DFT results

## AlSiP [No. 156]
DFT-r2SCAN results
mean Al on-site force constant: 178 N/m
mean Si on-site force constant: 212 N/m
mean P on-site force constant: 202 N/m

## MgInGaF6 [No. 149]
DFT-r2SCAN results
mean Mg on-site force constant: 196 N/m
mean In on-site force constant: 24 N/m
mean Ga on-site force constant: 372 N/m
mean F on-site force constant: 122 N/m

## kyawthuite (BiSbO4) [No. 15]
DFT-r2SCAN results
mean Bi on-site force constant: 215 N/m
mean Sb on-site force constant: 538 N/m
mean O on-site force constant: 217 N/m

## Ba2MgZrS5 [No. 36]
r²SCAN+rVV10 results
mean Ba on-site force constant: 82 N/m
mean Mg on-site force constant: 119 N/m
mean Zr on-site force constant: 147 N/m
mean S on-site force constant: 103 N/m

## Ag2MgSiS4 [No. 121]
DFT-r2SCAN results
mean Ag on-site force constant: 48 N/m
mean Mg on-site force constant: 95 N/m
mean Si on-site force constant: 284 N/m
mean S on-site force constant: 152 N/m

## BaGdCl5 [No. 15]
r²SCAN+rVV10 results
mean Ba on-site force constant: 60 N/m
mean Gd on-site force constant: 136 N/m
mean Cl on-site force constant: 66 N/m

## δ-AuSn
DFT-r2SCAN results
mean Au on-site force constant: 86 N/m
mean Sn on-site force constant: 76 N/m

## CdCl2-type CdBr2 [No. 166]
r²SCAN+rVV10 results
mean Cd on-site force constant: 75 N/m
mean Br on-site force constant: 62 N/m

## Sr3Si2P4 [No. 15]
r²SCAN+rVV10 results
mean Sr on-site force constant: 77 N/m
mean Si on-site force constant: 218 N/m
mean P on-site force constant: 133 N/m

## BaCuTeO6 [No. 149]
DFT-r2SCAN results
mean Ba on-site force constant: 82 N/m
mean Cu on-site force constant: 394 N/m
mean Te on-site force constant: 643 N/m
mean O on-site force constant: 207 N/m

## Er4Rh7Sb6 [No. 229]
DFT-r2SCAN results
mean Er on-site force constant: 101 N/m
mean Rh on-site force constant: 120 N/m
mean Sb on-site force constant: 179 N/m

## YS2 [No. 14]
DFT-r2SCAN results
mean Y on-site force constant: 117 N/m
mean S on-site force constant: 120 N/m

## Sb3O4F [P21/c]
DFT-r2SCAN results
mean Sb on-site force constant: 306 N/m
mean O on-site force constant: 204 N/m
mean F on-site force constant: 77 N/m

## CuGaSiSe4 [I-4]
DFT-r2SCAN results
mean Cu on-site force constant: 62 N/m
mean Ga on-site force constant: 151 N/m
mean Si on-site force constant: 235 N/m
mean Se on-site force constant: 143 N/m

## ordered CdSe0.25S0.75 [No. 160]
r²SCAN+rVV10 results
mean Cd on-site force constant: 96 N/m
mean Se on-site force constant: 130 N/m
mean S on-site force constant: 125 N/m

## CdS [P63mc]
r²SCAN+rVV10 results
mean Cd on-site force constant: 99 N/m
mean S on-site force constant: 127 N/m

## ordered Mg0.5Hg0.5Te [No. 115]
r²SCAN+rVV10 results
mean Mg on-site force constant: 80 N/m
mean Hg on-site force constant: 62 N/m
mean Te on-site force constant: 99 N/m

## DyPtAs [No. 194]
DFT-r2SCAN results
mean Dy on-site force constant: 87 N/m
mean Pt on-site force constant: 124 N/m
mean As on-site force constant: 158 N/m

## KSn(C2O4)F [No. 14]
r²SCAN+rVV10 results
mean K on-site force constant: 41 N/m
mean Sn on-site force constant: 172 N/m
mean C on-site force constant: 857 N/m
mean O on-site force constant: 416 N/m
mean F on-site force constant: 94 N/m

## Ti2Pd3 [No. 63]
DFT-r2SCAN results
mean Ti on-site force constant: 123 N/m
mean Pd on-site force constant: 107 N/m

## B11 ZrAg [P4/nmm]
DFT-r2SCAN results
mean Zr on-site force constant: 143 N/m
mean Ag on-site force constant: 85 N/m

## Ba2Si3O8 [No. 4]
DFT-r2SCAN results
mean Ba on-site force constant: 91 N/m
mean Si on-site force constant: 762 N/m
mean O on-site force constant: 326 N/m

## Al3O3N [No. 166]
DFT-r2SCAN results
mean Al on-site force constant: 342 N/m
mean O on-site force constant: 269 N/m
mean N on-site force constant: 405 N/m

## CaYAgSe3 [No. 11]
r²SCAN+rVV10 results
mean Ag on-site force constant: 75 N/m
mean Ca on-site force constant: 52 N/m
mean Y on-site force constant: 122 N/m
mean Se on-site force constant: 93 N/m